r²SCAN with the gap of HSE06, with independent particles run on orthorhombic scandium titanium oxide (Sc₂Ti₃O₉) (Cmcm) finished: 365 nm k value of the film = 0.00, real part of the film's complex refractive index at 365 nm = 2.32